Within MACE-MPA-0 (machine-learned potential), tetragonal Ru2Co4PtGeSi4 (I4mm) is found to have a volume of the unit cell of 287.8 Å³ and a number of formula units Z of 2. Within MACE-MPA-0 (machine-learned potential), tetragonal Ru3Co2Al5 (P4/mmm) is found to have a unit cell volume (Z = 1) of 128.6 Å³.